{"compound": "Cu27Ag13", "space_group": "No. 1", "method": "r2SCAN meta-GGA", "density ρ [g/cm³]": 9.64, "energy relative to competing phases [meV atom⁻¹]": 106, "E_coh [eV atom⁻¹]": 3.45, "DOS at EF [per eV per atom]": 0.27}
{"compound": "La5Sb4Te", "space_group": "No. 71", "method": "r2SCAN meta-GGA", "density ρ [g/cm³]": 6.20, "energy relative to competing phases [meV atom⁻¹]": 3, "E_coh [eV atom⁻¹]": 4.84, "DOS at EF [per eV per atom]": 0.27}
{"compound": "Mg7Ag2Zn2", "space_group": "Imm2", "method": "r2SCAN meta-GGA", "density ρ [g/cm³]": 3.92}
{"compound": "amorphous germanium-antimony-tellurium-selenium (13 at.% Ge, 15 at.% Sb, 48 at.% Te and 24 at.% Se)", "method": "r2SCAN+rVV10", "remark": "a learned potential made the glass", "density ρ [g/cm³]": 5.31}
{"compound": "Mn4AlSnGe", "space_group": "P1", "method": "r2SCAN meta-GGA", "density ρ [g/cm³]": 6.37, "energy relative to competing phases [meV atom⁻¹]": 80, "E_coh [eV atom⁻¹]": 3.48, "DOS at EF [per eV per atom]": 0.50}
{"compound": "Ag2ZnPtS4", "space_group": "No. 12", "method": "r2SCAN+rVV10", "density ρ [g/cm³]": 6.83, "energy relative to competing phases [meV atom⁻¹]": 58, "E_coh [eV atom⁻¹]": 3.70}
{"compound": "cobalt-zirconium amorphous alloy (89 at.% Co and 11 at.% Zr)", "method": "r2SCAN meta-GGA", "remark": "a learned potential made the glass", "density ρ [g/cm³]": 8.572, "formation energy [eV atom⁻¹]": 0.010}
{"compound": "Mg32C15P", "space_group": "No. 229", "method": "r2SCANh", "density ρ [g/cm³]": 2.52, "energy relative to competing phases [meV atom⁻¹]": 182}
{"compound": "AgGeF3", "space_group": "No. 14", "method": "r2SCAN+rVV10", "density ρ [g/cm³]": 5.06, "energy relative to competing phases [meV atom⁻¹]": 47, "E_coh [eV atom⁻¹]": 3.91}
{"compound": "La3Zr5Ta2", "space_group": "No. 26", "method": "r2SCAN meta-GGA", "density ρ [g/cm³]": 7.58, "energy relative to competing phases [meV atom⁻¹]": 69, "E_coh [eV atom⁻¹]": 5.55, "DOS at EF [per eV per atom]": 1.18}
{"compound": "Ir4Co3Ni3", "space_group": "No. 123", "system": "(1,1) superlattice", "method": "DFT (PBEsol)", "density ρ [g/cm³]": 15.61, "average nearest-neighbor distance [Å]": 2.525, "unit-cell parameter a [Å]": 2.612, "c lattice constant [Å]": 17.49, "mean Ni–neighbor distance (12 nearest neighbors) [Å]": 2.561, "mean Co–neighbor distance (12 nearest neighbors) [Å]": 2.556}
{"compound": "ordered Na2.5Li0.5AlF6", "space_group": "No. 146", "method": "r2SCAN meta-GGA", "density ρ [g/cm³]": 2.99, "energy relative to competing phases [meV atom⁻¹]": 17, "E_coh [eV atom⁻¹]": 4.64}